NiMgF6 (#148) by r2SCAN => unit cell volume (hexagonal axes, Z = 3) 263.3 Å³, volume per atom 10.97 Å³
InPd (#156) by PET-MAD-S 1.6 (machine-learned potential) => unit cell volume 77.38 Å³, number of formula units Z 2
W2SrBaO6 (#225) by PBEsol => unit cell volume 513.9 Å³, number of formula units Z 4
Ba3Si6N2O12 (#147) by MACE-MPA-0+D3(BJ) (machine-learned potential) => cell volume 321.9 Å³, number of atoms in the cell 23
Pt3Y4Si (#26) by r2SCAN => volume of the unit cell 356.3 Å³, number of atoms in the cell 16
CsPN2 (#227) by LAK => unit cell volume (32 atoms) 448.7 Å³
Mg3Se2S (#9) by HSE06 => conventional cell volume 601.4 Å³, number of atoms in the cell 24
Sn5Mn6MgGe (#183) by r2SCAN => unit cell volume 242.6 Å³, number of formula units Z 1